Task: estimate the r2SCAN+rVV10 result for La3Ga8 (Immm).
Answer: work of adhesion to Cu(111) (r2SCAN+rVV10) 2.53 J/m², r2SCAN+rVV10 interfacial energy with Cu(111) 0.65 J/m² and W_ad/W_coh with Cu(111) (r²SCAN+rVV10) 0.68